Simulation summary

At the r2SCAN meta-GGA level, the (112) surface plane of TaWB2 [C2/m] shows a ΔE_ads of undissociated N2 at the r²SCAN level of -0.76 eV.